Calculated properties

With DFT-r2SCAN, we obtain for K2CuO2 [I4/mmm, #139] a cell volume of 195.5 Å³, a number of atoms in the cell of 10 and a volume per atom of 19.55 Å³.
With r2SCAN+D3(BJ), we obtain for W2VSnS8 [Imm2] a unit-cell volume (24 atoms) of 455.0 Å³.
Calculations on Ag2ZnSnS4 [I-4] with DFT-HSE06 yield a unit-cell volume (Z = 2) of 372.7 Å³.
With r2SCAN+U, we obtain for Co3(C2O4)(SeO3)2 [C2/m, #12] a cell volume of 418.2 Å³, a number of atoms in the cell of 34 and a volume per atom of 12.30 Å³.
With r2SCAN+rVV10, we obtain for SbAsS3 [P2_1/c, #14] a volume of the conventional unit cell of 497.4 Å³ and a number of atoms in the cell of 20.
With r2SCAN+rVV10, we obtain for MgAl2SiP4 [I-42m, #121] a cell volume of 329.4 Å³ and a number of atoms in the cell of 16.
Calculations on Ag5MnBr12 [C2/m, #12] with r2SCAN+rVV10 yield a unit-cell volume (Z = 2) of 958.0 Å³.
With DFT-r2SCAN, we obtain for Ta3Sn [Pm-3n] a unit cell volume of 148.2 Å³ and a number of formula units Z of 2.
Calculations on Sb2O5 [C2/c, #15] with DFT-HSE06 yield a unit cell volume (28 atoms) of 321.5 Å³.
Calculations on Zr2S2SeTe [Cm, #8] with r2SCAN+rVV10 yield a unit-cell volume (12 atoms) of 310.7 Å³.
With r2SCAN+rVV10, we obtain for Tl3ScSi2Te6 [P-31c, #163] a unit cell volume (24 atoms) of 811.7 Å³.
With DFT-PBEsol, we obtain for GaAl5P6 [Cm, #8] a cell volume V of 489.9 Å³ and a number of atoms in the cell of 24.
With Stillinger-Weber (force field), we obtain for ordered HgTe0.5S0.5 [P-4m2, #115] a cell volume V (4 atoms) of 116.3 Å³.
Calculations on ordered Ba0.5Sr0.5In [R3m, #160] with MACE-MPA-0 (machine-learned potential) yield a volume of the unit cell (hexagonal axes) of 487.5 Å³ and a number of atoms in the cell of 12.
Calculations on NdAuPb [P63mc] with DFT-PBEsol yield a unit cell volume of 152.3 Å³ and a number of formula units Z of 2.
Calculations on PbB2O4 [Pbcn, #60] with DFT-r2SCAN yield a volume of the unit cell (Z = 4) of 350.3 Å³.
Calculations on Gd3O4 [Pnma] with DFT-r2SCAN yield a unit cell volume of 409.4 Å³ and a number of formula units Z of 4.
With PET-OMat (a learned potential that was trained on PBE), at its own relaxed structure and not DFT's, we obtain for L12 LuPt3 [Pm-3m, #221] a unit cell volume (4 atoms) of 67.48 Å³ and a volume per atom of 16.87 Å³.
Calculations on Ba3Sc2ZrS5O4 [P1, #1] with DFT-r2SCAN yield a conventional cell volume of 310.5 Å³, a number of formula units Z of 1 and a volume per atom of 20.70 Å³.
Calculations on AlBAsSb [Pmm2, #25] with PET-OMat-S (machine-learned potential) yield a unit cell volume (Z = 1) of 85.12 Å³.
Calculations on Al5N2AsSb2 [Cm, #8] with DFT-r2SCAN yield a volume of the unit cell of 372.7 Å³ and a number of atoms in the cell of 20.
With DFT-HSE06, we obtain for CuInW2O8 [C2/c, #15] a unit cell volume of 568.1 Å³ and a number of formula units Z of 4.
Calculations on wurtzite SiC with PW91 yield a unit cell volume of 42.57 Å³ and a number of formula units Z of 2.
Calculations on U2N2Se [P-3m1, #164] with AM05 yield a unit cell volume (Z = 1) of 81.86 Å³.